CoGe2Mn (space group #12)
functional: DFT (r2SCAN)
conventional cell volume (Z = 4): 227.8 Å³

Fe8MnNi3 (space group #47)
functional: DFT (PBEsol)
conventional cell volume: 133.5 Å³
number of formula units Z: 1

ZnGePAs (space group I212121)
functional: DFT (PBE)
conventional cell volume (Z = 4): 351.2 Å³

AgNiPd2O6 (space group Cmmm)
functional: DFT (r2SCAN)
conventional cell volume: 218.0 Å³
number of formula units Z: 2
volume per atom: 10.90 Å³

CaHf4O9 (space group #82)
functional: DFT (r2SCAN)
conventional cell volume: 329.8 Å³
number of formula units Z: 2

Al16Rh7Sc6 (space group #225)
functional: DFT (r2SCAN)
conventional cell volume (Z = 4): 1861 Å³

AlGaB2Sb3As (space group Pm)
functional: DFT (PBEsol)
conventional cell volume (Z = 1): 172.9 Å³

Ba2BiI (space group #123)
functional: TM
conventional cell volume (Z = 1): 176.4 Å³

zinc-blende gallium(III) phosphide (space group #216)
functional: rev-vdW-DF2
conventional cell volume (8 atoms): 165.0 Å³

Al3NP2 (space group #156)
functional: DFT (r2SCAN)
conventional cell volume: 101.1 Å³
number of formula units Z: 1

HfNiTi (space group #63)
functional: DFT (r2SCAN)
conventional cell volume (12 atoms): 194.0 Å³

AlCdMg6 (space group #123)
functional: DFT (r2SCAN)
conventional cell volume: 167.9 Å³
number of atoms in the cell: 8

H2I2OPb2S (space group #8)
functional: optB86b-vdW
conventional cell volume: 391.5 Å³
number of atoms in the cell: 16

Gd2Sc2BI5 (space group C2/m)
functional: r²SCAN+rVV10
conventional cell volume (Z = 2): 620.4 Å³

Sn2GeN4 (space group P21/m)
functional: DFT (PBEsol)
conventional cell volume: 212.3 Å³
number of atoms in the cell: 14

Cs2SO3 (space group P-3m1)
functional: DFT (PBEsol)
conventional cell volume (Z = 2): 276.2 Å³

K2Mn2F7 (space group Imma)
functional: PBE+U
conventional cell volume: 697.0 Å³
number of formula units Z: 4
volume per atom: 15.84 Å³

HfPtSn (space group F-43m)
functional: DFT (LDA)
conventional cell volume (12 atoms): 246.3 Å³

Ni3Sn4 (space group #12)
functional: DFT (PBEsol)
conventional cell volume: 244.2 Å³
number of atoms in the cell: 14

S4SeSn5 (space group #166)
functional: vdW-DF-cx
conventional cell volume (hexagonal axes, 30 atoms): 732.4 Å³

Ga2Rh3Y (space group #191)
functional: DFT (r2SCAN)
conventional cell volume: 101.0 Å³
number of atoms in the cell: 6

O6PbSnTi2 (space group #123)
functional: PET-OMat-S (machine-learned potential)
conventional cell volume (10 atoms): 124.2 Å³

Lu2Na2OS3 (space group #5)
functional: DFT (PBEsol)
remark: doubtful: the cell's symmetry or starting geometry may have kept it from a lower structure
conventional cell volume: 302.2 Å³
number of atoms in the cell: 16
volume per atom: 18.89 Å³

Al2As3Ga2N (space group #115)
functional: DFT (r2SCAN)
conventional cell volume (8 atoms): 155.9 Å³
volume per atom: 19.49 Å³

CuInPd2 (space group #156)
functional: PET-OMat-S (machine-learned potential)
conventional cell volume (Z = 1): 65.65 Å³

CdO5RhSr2 (space group #71)
functional: DFT (r2SCAN)
conventional cell volume (Z = 2): 255.7 Å³

Ag2Cu2LiZn4 (space group #71)
functional: r²SCAN+SOC
conventional cell volume (Z = 2): 251.7 Å³

Cs3CuF9Na2 (space group #164)
functional: DFT (r2SCAN)
conventional cell volume (Z = 1): 250.7 Å³

Bi3GaHf2 (space group #115)
functional: MS-B86bl
conventional cell volume (Z = 1): 142.6 Å³

BiNaO2 (space group #72)
functional: DFT (r2SCAN)
conventional cell volume: 560.6 Å³
number of atoms in the cell: 32
volume per atom: 17.52 Å³

Nb2SSe7W2 (space group #156)
functional: r²SCAN+rVV10
conventional cell volume: 253.6 Å³
number of atoms in the cell: 12

K2MnC2O6 (space group Fdd2)
functional: PBE+U
conventional cell volume: 1439 Å³
number of formula units Z: 8